First-principles data

## paraelectric antimony sulphoiodide
r2SCAN+rVV10 results
lowest zone-centre optical mode frequency: 25 1/cm
maximum zone-center phonon frequency with LO-TO splitting: 331 1/cm
average polar-mode frequency ⟨ω⟩: 31 1/cm

## BaCuSe3Y (Cmcm)
r2SCAN+rVV10 results
lowest zone-centre optical mode frequency: 51 1/cm
maximum zone-center phonon frequency with LO-TO splitting: 243 1/cm